Formula, Functional, Remark, Work per unit area to separate the interface into two free surfaces [J m⁻²]
YCo5(10-10) on a Ca2Si(001) substrate, r²SCAN+rVV10, this method failed a lab check: work of separation, 2.46